Crystal	Space group	Method	Remark	Result
BaPH	R3m, #160	PET-MAD-S 1.6 (machine-learned potential)	-	E_form -0.91 eV per atom
LaBiO2Se	P2_1/m, #11	DFT-HSE06	-	computed band gap 3.09 eV
EuCuSn2	Cmcm	DFT-r2SCAN	-	average QTAIM charge of Eu 1.33 e; average QTAIM charge of Cu -0.43 e; average QTAIM charge of Sn -0.45 e
Ni2MgSb	Fm-3m	DFT-r2SCAN	-	lowest optical phonon frequency at Γ (imaginary shown as negative) 104.2 1/cm
Ba2YIrO6	Fm-3m, #225	DFT-HSE06	-	computed Eg (direct) 1.25 eV
Cd2Si2AsP3	C2, #5	HSE06 + spin-orbit coupling	-	intrinsic S at 900 K -346 μV K⁻¹
PtIn6Ge2O9	Fm-3m, #225	DFT-r2SCAN	-	electron polaron coupling constant α 0.686; electron-polaron binding energy Eb 37 meV; polaronic electron mass 0.19 m_e; average energy of the polar longitudinal-optic modes 53 meV
K3InBr6	P2_1/c, #14	r2SCAN+rVV10	-	computed Eg (direct) 3.49 eV
Nb14RhSn	Cmmm, #65	DFT-r2SCAN	-	computed Eg^SOC 0.00 eV
LaYInSn	Amm2, #38	DFT-r2SCAN	-	electric field gradient Vzz at In -11.1 ×10²¹ V/m²; In quadrupolar asymmetry parameter ηQ 0.69; magnitude of e²qQ/h at the In site 206 MHz; highest-frequency In NQR line 33.0 MHz; electric field gradient Vzz at Sn -8.24 ×10²¹ V/m²; Sn quadrupolar asymmetry parameter ηQ 0.74
a-Si–P–O (30.3 at.% Si, 2.6 at.% P and 67.1 at.% O)	-	r2SCAN with HSE06's shift	a learned potential made the glass	computed E_Tauc 7.417 eV; refractive index at 633 nm 1.461
CsGaNH	P3m1	r2SCAN+D4	-	effective mass of electrons 0.44 m_e
Na3CuBr4	I-42m, #121	r2SCAN+rVV10	-	computed band gap 2.16 eV
YCrC2	P6_3/mmc, #194	DFT-r2SCAN	-	shear modulus G 120 GPa; E 288 GPa; Poisson's ratio (μ) 0.20; ρ 5.71 g/cc; bulk modulus (K) 155 GPa; universal anisotropy 0.20
SrIrAlSi2	I-4m2, #119	DFT-r2SCAN	-	E_form -0.63 eV per atom
Ba2Fe2As2N	C2/m, #12	DFT-r2SCAN	-	nearest-neighbour bond length d(Fe–N) 1.84 Å; nearest-neighbour bond length d(Fe–As) 2.48 Å; nearest-neighbour bond length d(Ba–N) 2.90 Å